We ran DFT-r2SCAN on the (100) orthorhombic PbGa2O4 surface in No. 40 and found that its surface ionisation energy is 6.53 eV.
When the (110) monoclinic Sr2V2O7 surface in No. 12 (5.9 Å film) is calculated with DFT-r2SCAN, the surface ionisation energy is 6.27 eV.
When the (11-20) hexagonal YInO3 surface in No. 185 is calculated with r²SCAN+rVV10, the surface ionisation energy is 5.99 eV.
When the (40-1) monoclinic MgNb3O8 surface in No. 8 (1.5 O (out of 2 O) termination above Nb, from the bulk band edges) is calculated with DFT-HSE06, the surface ionisation energy is 4.26 eV.
When the (110) surface of Ag2CdGeTeSe3 in Cm (ending in half a plane of Cd over Te, from the bulk band edges) is calculated with DFT-HSE06, the surface ionisation energy is 5.35 eV.
We ran DFT-r2SCAN on the (10-1) monoclinic Bi3AuO6 surface in No. 10 (a half-occupied layer of Bi termination above 2 O, from the bulk band edges) and found that its surface ionisation energy is 5.33 eV.
When the (010) monoclinic Na2CrO4·4H2O surface in No. 14 (OH termination above H, from the bulk band edges) is calculated with DFT-HSE06, the surface ionisation energy is 8.08 eV.
When the (010) orthorhombic Fe2GeO5 surface in No. 63 (9.8 Å film) is calculated with HSE12s, the surface ionisation energy is 8.26 eV.
When the (100) orthorhombic Hg2CdSe2S surface in No. 36 is calculated with r²SCAN+rVV10, the surface ionisation energy is 5.89 eV.
When the (100) surface of Ba2CdSb2 in Cmc21 (9.7 Å film) is calculated with DFT-HSE06, the surface ionisation energy is 3.81 eV.
When the (130) orthorhombic BaGdAuSe3 surface in No. 63 (Au termination above BaSe, from the bulk band edges) is calculated with r²SCAN+rVV10, the surface ionisation energy is 4.24 eV.
When the (110) tetragonal Ag2CuAsS4 surface in No. 82 (S termination above AgAs, from the bulk band edges) is calculated with DFT-HSE06, the surface ionisation energy is 6.48 eV.
We ran DFT-r2SCAN on the (10-11) rhombohedral SrGe7P12 surface in No. 148 (Ge termination above P, from the bulk band edges) and found that its surface ionisation energy is 5.25 eV.
We ran DFT-HSE06 on the (001) orthorhombic Ag2PdO2 surface in No. 71 (AgO termination above Pd, from the bulk band edges) and found that its surface ionisation energy is 5.45 eV.
We ran DFT-PBEsol on the (100) monoclinic KGdPdO3 surface in No. 12 (12.5 Å film) and found that its surface ionisation energy is 3.20 eV.
When the (001) orthorhombic Sr3Al2N4 surface in No. 52 (2 Sr termination above Sr, from the bulk band edges) is calculated with DFT-HSE06, the surface ionisation energy is 2.71 eV.